Task: estimate the r2SCAN-L result for AlCuNiZr in F-43m.
Answer: cell volume 233.0 Å³ and number of atoms in the cell 16

Q: What does MACE-MPA-0 (machine-learned potential) give for ordered Ba₀.₅Ca₀.₅NiRuGe₂ in C222?
A: The unit-cell volume is 384.2 Å³, the number of atoms in the cell is 20 and the volume per atom is 19.21 Å³.

Task: estimate the GAM result for ZnHgBeTe₃ in Imm2.
Answer: unit cell volume (12 atoms) 372.4 Å³

Q: What does r2SCAN give for MoZnO₄ in P2₁/c?
A: The unit cell volume is 627.1 Å³ and the number of atoms in the cell is 24.

Q: What does PBEsol give for NbTaInLiN₄ in F222?
A: The volume of the unit cell (32 atoms) is 337.5 Å³ and the volume per atom is 10.55 Å³.

Q: What does r2SCAN give for monoclinic Tm₂O₃?
A: The unit cell volume (Z = 6) is 388.2 Å³.

Task: estimate the PET-OMAD-S (machine-learned potential) result for SnGe6Si in R3m.
Answer: unit cell volume (hexagonal axes) 572.6 Å³, number of atoms in the cell 24 and volume per atom 23.86 Å³

Q: What does r2SCAN+SOC give for TaNb2HfN4 in Pmm2?
A: The cell volume (8 atoms) is 88.53 Å³ and the volume per atom is 11.07 Å³.

Q: What does r2SCAN+rVV10 give for TiSiAs in Pnma?
A: The unit cell volume (12 atoms) is 188.4 Å³.

Task: estimate the PBEsol+D3 result for Sn₃SiO₈ in C2/m.
Answer: unit cell volume 266.7 Å³ and number of formula units Z 2

Task: estimate the r2SCAN+U result for InNiTlI₆ in P-1.
Answer: volume of the unit cell 2507 Å³ and number of formula units Z 6

Task: estimate the PBEsol result for Mg₂SiO₄ in Imma.
Answer: unit-cell volume (28 atoms) 271.1 Å³

Q: What does HSE06+D3 give for KMo2O4F5 in Pnma?
A: The conventional cell volume is 703.7 Å³, the number of formula units Z is 4 and the volume per atom is 14.66 Å³.

Q: What does r2SCAN give for VNb₃O₈ in C2/m?
A: The unit cell volume (Z = 2) is 325.5 Å³.

Q: What does r2SCAN give for Y₂GeSiO₇ in Cm?
A: The cell volume (22 atoms) is 298.4 Å³.

Task: estimate the r2SCAN result for ErKO₂ in R-3m.
Answer: cell volume V (hexagonal axes, 12 atoms) 186.5 Å³

Task: estimate the SevenNet-l3i5 (machine-learned potential) result for SbO2 in I41/amd.
Answer: unit cell volume (12 atoms) 189.0 Å³

Task: estimate the Stillinger-Weber (force field) result for HgCd₃Se₄ in P-43m.
Answer: volume of the unit cell 222.4 Å³ and number of formula units Z 1

Q: What does PBEsol give for Ta3AsSe3 in P63/m?
A: The conventional cell volume (Z = 2) is 292.5 Å³.

Task: estimate the PBE result for zinc-blende InN.
Answer: unit cell volume (8 atoms) 128.9 Å³

Q: What does r2SCAN give for Y₆N₇ in Cm?
A: The volume of the conventional unit cell (Z = 2) is 372.3 Å³.

Q: What does rev-vdW-DF2 give for CrS₂ in Pa-3?
A: The unit cell volume is 184.2 Å³ and the number of atoms in the cell is 12.

Task: estimate the SevenNet-0 (machine-learned potential) result for InPO₄ in I-4.
Answer: conventional cell volume (Z = 2) 227.0 Å³ and volume per atom 18.92 Å³

Q: What does r2SCAN+rVV10 give for Ag2FeSnSe4 in Pmn21?
A: The conventional cell volume (Z = 2) is 414.4 Å³ and the volume per atom is 25.90 Å³.